Calculated properties

Crystal  Symmetry  Theory  Result
scandium iron germanide ScFe6Ge4  R-3m, rhombohedral  r2SCAN  E_above_hull 0.0 meV per atom; cohesive energy 4.55 eV atom⁻¹; N(E_F) 0.26 per eV per atom; unenhanced Sommerfeld coefficient γ 6.8 mJ/(mol K²); mass per unit volume 7.44 g/cm^3
intermetallic YMg14Mn  P-6m2, hexagonal  r2SCAN  E_above_hull 55 meV per atom; cohesive energy 1.93 eV atom⁻¹; N(E_F) 0.45 per eV per atom; unenhanced Sommerfeld coefficient γ 16.8 mJ/(mol K²); mass per unit volume 2.19 g/cm^3
lithium silver fluoride Li6AgF12  R-3, rhombohedral  r2SCAN  E_above_hull 75 meV per atom; cohesive energy 3.41 eV atom⁻¹; N(E_F) 0.56 per eV per atom; unenhanced Sommerfeld coefficient γ 25.1 mJ/(mol K²); mass per unit volume 3.19 g/cm^3
thorium ruthenium silicide ThRuSi3  I4mm, tetragonal  r2SCAN  E_above_hull 0.0 meV per atom; cohesive energy 6.00 eV atom⁻¹; N(E_F) 0.32 per eV per atom; unenhanced Sommerfeld coefficient γ 3.80 mJ/(mol K²); mass per unit volume 7.83 g/cm^3; formation energy E_f calculated with spin–orbit coupling (SOC) -0.749 eV atom⁻¹
intermetallic NiRh2Ir  P4mm, tetragonal  r2SCAN  E_above_hull 41 meV per atom; cohesive energy 5.64 eV atom⁻¹; N(E_F) 1.04 per eV per atom; unenhanced Sommerfeld coefficient γ 9.80 mJ/(mol K²); mass per unit volume 14.48 g/cm^3; formation energy E_f calculated with spin–orbit coupling (SOC) 0.015 eV atom⁻¹
platinum telluride Pt8Te  I4/mmm, tetragonal  r2SCAN  E_above_hull 118 meV per atom; cohesive energy 5.27 eV atom⁻¹; N(E_F) 0.94 per eV per atom; unenhanced Sommerfeld coefficient γ 19.98 mJ/(mol K²); mass per unit volume 19.5 g/cm^3; formation energy E_f calculated with spin–orbit coupling (SOC) 0.062 eV atom⁻¹
intermetallic Mg4PdAu5  C2/m, monoclinic  r2SCAN  E_above_hull 30 meV per atom; cohesive energy 3.36 eV atom⁻¹; N(E_F) 0.29 per eV per atom; unenhanced Sommerfeld coefficient γ 6.9 mJ/(mol K²); mass per unit volume 11.58 g/cm^3; formation energy E_f calculated with spin–orbit coupling (SOC) -0.558 eV atom⁻¹
intermetallic LaPt4Ga  P-6m2, hexagonal  r2SCAN  E_above_hull 78 meV per atom; cohesive energy 5.82 eV atom⁻¹; N(E_F) 0.46 per eV per atom; unenhanced Sommerfeld coefficient γ 6.48 mJ/(mol K²); mass per unit volume 14.7 g/cm^3; formation energy E_f calculated with spin–orbit coupling (SOC) -0.878 eV atom⁻¹
intermetallic Ca3Ag3Au2  P-62m, hexagonal  r2SCAN  E_above_hull 20 meV per atom; cohesive energy 3.24 eV atom⁻¹; N(E_F) 0.32 per eV per atom; unenhanced Sommerfeld coefficient γ 6.08 mJ/(mol K²); mass per unit volume 7.44 g/cm^3; formation energy E_f calculated with spin–orbit coupling (SOC) -0.526 eV atom⁻¹
Pd9Cu2Te  P4/mmm  r2SCAN  E_above_hull 50 meV per atom; cohesive energy 4.01 eV atom⁻¹; N(E_F) 1.00 per eV per atom; unenhanced Sommerfeld coefficient γ 28.2 mJ/(mol K²); mass per unit volume 11.2 g/cm^3; formation energy E_f calculated with spin–orbit coupling (SOC) -0.091 eV atom⁻¹
monoclinic VTe2  -  r2SCAN+rVV10  E_above_hull 93 meV per atom; cohesive energy 3.77 eV atom⁻¹; N(E_F) 0.53 per eV per atom; unenhanced Sommerfeld coefficient γ 3.78 mJ/(mol K²); mass per unit volume 6.53 g/cm^3; formation energy E_f calculated with spin–orbit coupling (SOC) -0.453 eV atom⁻¹
scandium nickel germanide Sc9Ni5Ge8  Immm, orthorhombic  r2SCAN  E_above_hull 61 meV per atom; cohesive energy 4.93 eV atom⁻¹; N(E_F) 0.46 per eV per atom; unenhanced Sommerfeld coefficient γ 24.0 mJ/(mol K²); mass per unit volume 5.72 g/cm^3